Computed values

formula	symmetry	method	result
ZnTa2O6	P42/mnm	r2SCAN meta-GGA	volume of the conventional unit cell (Z = 2) 207.4 Å³
triclinic CsCrSe₃	#2	r²SCAN+rVV10	conventional cell volume (10 atoms) 301.4 Å³
Ni3P	I-4	GGA-PBE	cell volume V (32 atoms) 351.4 Å³
SmMnGa	Pnma	r2SCAN meta-GGA	unit cell volume (Z = 4) 255.8 Å³
cubic tribarium silicate (Ba₃SiO₅)	#215	r²SCAN+D4	cell volume (9 atoms) 164.1 Å³; volume per atom 18.23 Å³
cubic Ta₃NbNi₁₆Al₄	#215	GGA-PBEsol	cell volume 289.0 Å³; number of formula units Z 1
orthorhombic Nb₂Mo₅W	#71	r2SCAN meta-GGA	cell volume 258.9 Å³; number of formula units Z 2
cubic LiPdGa₂	#225	GGA-PBE	volume of the unit cell 237.2 Å³; number of atoms in the cell 16
TlCeSiS4	P-1	r²SCAN+rVV10	cell volume (Z = 2) 350.4 Å³
orthorhombic Ag₂HgSnS₂Se₂	#42	r²SCAN+D3(BJ)	unit cell volume (32 atoms) 829.4 Å³
ScPt4Al3	R-3m	GGA-PBEsol	cell volume V (hexagonal axes) 368.8 Å³; number of formula units Z 3
tetragonal BaCuPbO₄	#107	SevenNet-l3i5 (machine-learned potential)	unit-cell volume (Z = 2) 207.1 Å³
rhombohedral Y₂TeS	#160	GGA-PBEsol	cell volume (hexagonal axes) 287.5 Å³; number of atoms in the cell 12
Ga2Al2SbPAs2	C2	PET-OMat-S (machine-learned potential)	cell volume V (16 atoms) 390.3 Å³; volume per atom 24.40 Å³
tetragonal aluminum vanadate (AlVO₄)	#113	GGA-PBEsol	volume of the unit cell 114.9 Å³; number of atoms in the cell 12
rhombohedral Ta₃Ru₈Al	#160	SevenNet-0 (machine-learned potential)	unit-cell volume (hexagonal axes, Z = 3) 556.7 Å³
orthorhombic Hf₅VAg₄	#65	HSE06 hybrid DFT	volume of the unit cell 392.7 Å³; number of atoms in the cell 20
orthorhombic TaNbBi₂	#44	GGA-PBE	cell volume 189.6 Å³; number of formula units Z 2; volume per atom 23.71 Å³
monoclinic Pd₃Pt₅B₄	#8	optPBE-vdW	cell volume (24 atoms) 320.7 Å³; volume per atom 13.36 Å³
triclinic K₄Ta₂Se₉	#2	r2SCAN meta-GGA	volume of the conventional unit cell (30 atoms) 960.9 Å³
full-Heusler Pd₂HfIn	-	r2SCAN meta-GGA	cell volume V 279.8 Å³; number of formula units Z 4
LiBiTi2O6	P4mm	HSE06 hybrid DFT	volume of the unit cell (Z = 1) 128.4 Å³
orthorhombic In₂Al₂N₃P	#25	PET-OMAD-S (machine-learned potential)	unit-cell volume (Z = 1) 118.7 Å³
trigonal TiReS₂Se₂	#156	PBE+D3(BJ)	cell volume 227.2 Å³; number of formula units Z 2
tetragonal RhCu₂	#139	GGA-PBEsol	cell volume 73.04 Å³; number of formula units Z 2
tetragonal gallium phosphate (GaPO₄)	#82	r2SCAN meta-GGA	unit-cell volume 179.4 Å³; number of formula units Z 2; volume per atom 14.95 Å³
tetragonal dicalcium manganate (Ca₂MnO₄)	#139	r2SCAN meta-GGA	cell volume V 160.3 Å³; number of atoms in the cell 14
hexagonal Hf₄TlGaN₂	#187	PET-OMat-S (machine-learned potential)	cell volume V (8 atoms) 131.2 Å³
trigonal lithium hexafluorobismuthate (LiBiF₆)	#149	HSE06 hybrid DFT	unit-cell volume (Z = 1) 108.4 Å³
cubic HfSi₇	#225	DFT-LDA	cell volume V (32 atoms) 467.7 Å³
rhombohedral ZnNiTi₂O₆	#146	GGA-PBE	volume of the unit cell (hexagonal axes, Z = 3) 313.5 Å³
Zr3Fe2Cu	P4/mmm	GGA-PBEsol	unit cell volume (Z = 1) 94.76 Å³